Co3Pt5 in Cmmm; r²SCAN; highest phonon frequency: 238 cm-1; mean phonon frequency: 144 cm-1; Debye temperature of the mean phonon frequency: 277 K; widest phonon gap: 6 cm-1; zero point energy: 26.8 meV/atom; isochoric specific heat at 298 K: 0.166 J/(g K)
Nb2Co2GaSb in I-42d; r²SCAN+SOC (remark: The undoped crystal's own electrons and holes change the coefficient by 10 μV/K or more up to 10¹⁹ per cm³ at 900 K, and the second set's often at heavier doping and lower temperature too. Those values hang on the gap, and on giving electrons and holes the same relaxation time. HSE06 gives these bands a gap of 1.22 eV); undoped carriers of each sign (600 K): 1.2e+16 per cm³; undoped carriers of each sign (900 K): 8.6e+17 per cm³
LiCa2PSe in P4/mmm, -3% biaxial strain in the (001) plane; r²SCAN; lowest optical phonon at the zone centre (negative if imaginary): -77.12 cm⁻¹; mean electronic relative permittivity: 6.106; long-wavelength refractive index (mean over directions): 2.471
ordered Cd0.5Zn0.5Te0.5S0.5 in R3m; HSE06+D3; volume: 26 Å³/atom
Ba2HFCl2 in P-4m2; DD-r²SCANH; calculated smallest direct gap: 6.541 eV
Bi2Ge2Te5 in R3m, at 300 K; r²SCAN+rVV10; lattice thermal conductivity: 1.4 W/(m K); isotopically pure lattice thermal conductivity: 1.4 W/(m K); lattice thermal conductivity in 100 nm grains: 1.1 W/(m K); lattice thermal diffusivity: 1.1 mm²/s; isochoric heat capacity: 1.28 MJ/(m³ K); heat capacity weighted anharmonic linewidth percent of frequency: 1.8
Ca3WO6 in R-3, Sm on Ca's site, in the growth that favours it most; r²SCAN with HSE06 band edges (remark: further charges may be stable); formation energy with Fermi level at valence band top (charge +1): -3.41 eV; formation energy with Fermi level at valence band top (charge 0): 0.35 eV
In0.3125Ga0.6875As/In0.5Al0.125Ga0.375As0.6875Sb0.3125 heterostructure on InP(001); HSE06+SOC; calculated first layer's gap: 0.589 eV
PuCo2 in Fd-3m; mBEEF (remark: doubtful); density of states within about 0.2 eV of the Fermi level: 2.218 states/eV per atom; spin polarisation near the Fermi level: 88.75 %; largest spin moment on one atom: 5.579 μB
ThSiS in I4/mmm, electron carriers; r²SCAN+SOC (remark: The undoped crystal's own electrons and holes change the coefficient by 10 μV/K or more up to 10²¹ per cm³ at 300 K, up to 10²¹ at 600 K and up to 10²¹ at 900 K, and the second set's often at heavier doping and lower temperature too. Those values, of which some even have their sign reversed, hang on the overlap, and on giving electrons and holes the same relaxation time. r2SCAN can close a real gap. HSE06 gives these bands no gap); Seebeck coefficient at 600 K (doping 1e+18 per cm³): 61 μV/K; Seebeck coefficient at 600 K (doping 1e+19 per cm³): 60 μV/K; Seebeck coefficient at 600 K (doping 1e+20 per cm³): 58 μV/K
VWMo in I4mm; PBEsol+SOC; plasma energy (a): 7.0 eV; plasma energy (c): 6.3 eV
Ba2Ca4Bi3F2 in I4/mmm; r²SCAN+rVV10; bulk modulus: 40 GPa